Computed values

r2SCAN+U run on Ca1 Mg30 O32 V1 in P4/mmm (remark: without scattering by spins) finished: a-axis lattice thermal conductivity κ_lat at room temperature (r2SCAN+U, phonon BTE) = 29.33 W/m-K, lattice contribution to the thermal conductivity along b at room temperature (Peierls–Boltzmann equation, r2SCAN with a Hubbard U correction) = 29.33 W/m-K, c-axis lattice thermal conductivity at room temperature from the Boltzmann transport equation with r2SCAN+U = 28.45 W/m-K, maximum directional κ_L at room temperature from the r2SCAN+U phonon Boltzmann transport equation = 29.33 W/m-K, r2SCAN+U BTE mean phonon thermal conductivity at room temperature neglecting phonon-isotope scattering = 30.09 W/m-K